First-principles data

formula; symmetry; functional; remark; result
tetrachlorodiphosphine; P-1; rev-vdW-DF2; -; net moment per formula unit 0.00 μB
FeGaSbO6; C2/c; r²SCAN+U; -; net moment 1.00 μB/formula unit
HfRhCoGa; F-43m; r2SCAN; other calculations of this phase find no net moment; total spin moment 1.01 μB per formula unit
FeCoNi2; I4/mmm; r2SCAN; -; magnetic moment per formula unit 5.97 μB
BaLa2MgO5; Immm; r2SCAN; -; total spin moment 0.00 μB/formula unit
P4S3; Pnma; HSE06+D3; -; net moment 0.00 μB/formula unit
Zr3SnO8; I-42m; r2SCAN; -; total spin moment 0.00 μB per formula unit
SrIr4Ga3Bi; P4/nmm; r2SCAN; the magnetic order is undecided; net moment 0.42 μB per formula unit
YScO2(O2); Cm; HSE06; -; magnetic moment 0.00 μB/formula unit
TaIrCoAl; R3m; r²SCAN+rVV10; -; net moment per formula unit 0.00 μB
Sc2VAlN; P4/mmm; MS2; another spin order may be lower; total spin moment 1.30 μB per formula unit
Ti7Mn8Sn5; P4/m; r2SCAN; -; net magnetic moment 19.61 μB per formula unit
Bi2MgTe4; R-3m; optB86b-vdW; -; net magnetic moment per formula unit 0.00 μB
CrNbS2O10; P4; PBEsol; another spin order may be lower; total magnetic moment 2.60 μB per formula unit
Al2CTe; Pna21; r2SCAN; -; magnetic moment 0.00 μB per formula unit
praseodymium oxysulphide; P-3m1; HSE06; other calculations of this phase find no net moment; net moment per formula unit 4.0 μB
PuCo2; Fd-3m; PBEsol; doubtful; net magnetic moment 3.29 μB/formula unit
Mn3SnB; Pm-3m; r2SCAN; -; magnetic moment 10.23 μB/formula unit
CsTiBr3; Cmcm; r²SCAN+rVV10; -; net moment per formula unit 0.00 μB
LiScS2; R-3m; HSE06; -; magnetic moment 0.00 μB/formula unit
B2 MnNi; Pm-3m; PBEsol; not the ground state; net moment 0.00 μB per formula unit
Co2In2Si3; P3; r2SCAN; the magnetic order is undecided; magnetic moment 0.41 μB/formula unit
AlOsNCl6; Pc; r²SCAN+rVV10; -; total magnetic moment per formula unit 0.00 μB
NiTi; I4/mmm; PW91; -; total spin moment 0.09 μB/formula unit